Crystal  Symmetry  Case  Theory  Remark  Result
Sc2Fe3Si5  P4/mnc  -  DFT (r2SCAN)  -  relative change in magnetic moment per unit volumetric strain, (dM/M)/(dV/V) 18.3; inverse volume compressibility 156 GPa
Cd2Cu5S7  R3m  -  DFT-PBEsol  -  electronic DOS in a window of about ±0.4 eV centered on the Fermi energy 0.702 states/eV per atom
SrMgZn2Ge2  P-3m1  -1.6% biaxial strain in the (0001) plane  DFT-PBEsol  -  min. optical phonon freq. at Γ (imag. as negative) 44.20 1/cm
C8H9N3O2S2  P-1  -  r2SCAN+rVV10  -  C 2p electron count per atom (filled states) 2.7; centroid of the occupied C 2p PDOS (E_VBM = 0) -5.43 eV; H 1s electron count per atom (filled states) 0.6; centroid of the occupied H 1s PDOS (E_VBM = 0) -5.70 eV; O 2p electron count per atom (filled states) 4.8; centroid of the occupied O 2p PDOS (E_VBM = 0) -3.47 eV
AlInP2 (100) [zincblende (110)] grown on RuSi (110)  -  -  r2SCAN+rVV10 with HSE06 band edges  -  valence-band offset (AlInP2 minus RuSi) -0.89 eV; conduction-band offset (AlInP2 minus RuSi) 0.61 eV
Ti4Mn4Al  P3m1  -  DFT (r2SCAN)  -  bulk modulus 80 GPa
Y3ScTe6  R-3  -  r2SCAN+rVV10  -  Y 4d electron count per atom (filled states) 1.8; Sc 3d electron count per atom (filled states) 1.7; Te 5s electron count per atom (filled states) 1.7; centroid of the occupied Te 5s PDOS (E_VBM = 0) -10.43 eV; Te 5p electron count per atom (filled states) 4.7; centroid of the occupied Te 5p PDOS (E_VBM = 0) -1.99 eV
K2InTlI6  R3  -  DFT (r2SCAN)  -  E_f -1.21 eV per atom
In2Ti2Al3Sb7  R3m  -  PET-OMat-S (machine-learned potential)  without LO-TO splitting  highest Γ-point phonon frequency 299 1/cm
AuAlS2  Ibam  -  r2SCAN+rVV10  -  E_f -0.80 eV per atom
Y2ZrN3  P-3m1  at 16 GPa  DFT (LDA)  -  volume per atom 12.2 Å³/atom
CsNi2Te3  R-3m  -  r2SCAN+rVV10  -  bulk modulus 27 GPa
V6O11F  P1  -  r2SCAN+U  -  effective electron mass along a direction 2° from [010] 1.0 m_e; electron eff. mass (3° off the (100) normal) 3.4 m_e; conduction-band effective mass at 3° from the normal to the (001) plane 37 m_e
CaWO4 (calcium tungstate)  I41/a  mobile electrons  r2SCAN+SOC  -  S (600 K, doping 1e+18 cm⁻³) -777 μV/K; S (600 K, doping 1e+19 cm⁻³) -578 μV/K; S (600 K, doping 1e+20 cm⁻³) -381 μV/K; S (600 K, doping 1e+21 cm⁻³) -194 μV/K
P21/c MoO2(010) on F-43m CdTe(100)  -  -  r2SCAN+rVV10 with HSE06 band edges  this method failed a lab check: a barrier's change between two metals on one substrate  n-SBH 0.33 eV; p-SBH 0.96 eV
Li4SrBi2  R-3m  -  DFT (r2SCAN)  -  single-axis rms displacement u_rms (Li, 298 K) 0.158 angstrom; single-axis rms displacement u_rms (Sr, 298 K) 0.118 angstrom; single-axis rms displacement u_rms (Bi, 298 K) 0.106 angstrom
Na2Cu(SO4)2·6H2O  P21/c  -  r2SCAN+U  -  energy above hull (E_hull) 4 meV per atom; ρ 2.28 g/cm^3
Fm-3m Co2FeAl(100) on C2/m Sr2Ru3O10(10-1)  -  -  r2SCAN+rVV10  -  work of separation 4.65 J/m²; shortest film–substrate distance 1.74 angstrom; work function difference (Co2FeAl minus Sr2Ru3O10) -1.14 eV
Rb5Pu2F12  C2/m  -  DFT (r2SCAN)  -  saturation magnetisation μ_0M_s 0.28 T; spin polarization at the Fermi level 100 %
Sr6N3H2Cl  P-3m1  -  r2SCAN shifted to the HSE06 gap  -  RI (long-wavelength limit) 2.15; electronic dielectric constant 4.61; 589 nm refractive index 2.30; optical birefringence (λ → ∞) 0.040; Δn at 589 nm 0.066; Abbe number 8.4
MgP6N12H4  Cmce  -  DFT (r2SCAN)  -  energy above hull (E_hull) 0.0 meV per atom; cohesive energy 4.48 eV per atom; ρ 2.89 g/cm^3
Rb2U2ZrSe6  C2/m  -  r2SCAN+rVV10  -  saturation magnetisation μ_0M_s 0.20 T; spin polarization at the Fermi level 100 %
ZnSnF6 (zinc hexafluorostannate)  R-3  holes in the valence band  HSE06+SOC  -  S (600 K, doping 1e+18 cm⁻³) 830 μV/K; S (600 K, doping 1e+19 cm⁻³) 632 μV/K; S (600 K, doping 1e+20 cm⁻³) 433 μV/K; S (600 K, doping 1e+21 cm⁻³) 234 μV/K
Ba2SiN2  Cmce  -  DFT (r2SCAN)  -  absorption cross section per unit volume of a small sphere in water from 400 to 700 nm 9.9 μm²/μm³; absorption cross section per unit volume of a small sphere in water from 700 to 1350 nm 11 μm²/μm³